r²SCAN gives La2CuSn6 (space group Amm2) an energy above the convex hull of 0.0 meV per atom, a cohesive energy per atom of 4.01 eV atom⁻¹, a total density of states (TDOS) at E_F of 0.25 per eV per atom, an unenhanced Sommerfeld coefficient γ of 5.22 mJ/(mol K²), a calculated density of 7.18 g/cm³ and an energy of formation including the spin-orbit interaction of -0.527 eV atom⁻¹.

r²SCAN gives YScGa (space group Pnma) an energy above the convex hull of 0.0 meV per atom, a cohesive energy per atom of 4.24 eV atom⁻¹, a total density of states (TDOS) at E_F of 0.57 per eV per atom, an unenhanced Sommerfeld coefficient γ of 3.99 mJ/(mol K²) and a calculated density of 4.70 g/cm³.

r2SCAN+rVV10 gives KNbPdTe3 (space group P2_1/m) an energy above the convex hull of 0.0 meV per atom, a cohesive energy per atom of 4.00 eV atom⁻¹, a total density of states (TDOS) at E_F of 0.10 per eV per atom, an unenhanced Sommerfeld coefficient γ of 1.38 mJ/(mol K²), a calculated density of 6.20 g/cm³ and an energy of formation including the spin-orbit interaction of -0.718 eV atom⁻¹.

r²SCAN predicts that Zr3NiCu2Al3 (space group P-62m) has an energy above the convex hull of 0.0 meV per atom, a cohesive energy per atom of 5.05 eV atom⁻¹, a total density of states (TDOS) at E_F of 0.45 per eV per atom, an unenhanced Sommerfeld coefficient γ of 9.63 mJ/(mol K²) and a calculated density of 6.13 g/cm³.